MS-PBEl gives Pt1 S1 Se2 Te1 Zr1 (space group #8) (remark: doubtful: it includes the strain energy of another functional's geometry) a ZrPtSSe3–ZrPtSTe3 mixing energy (Pm endmembers as reference) of 26.26 meV per atom.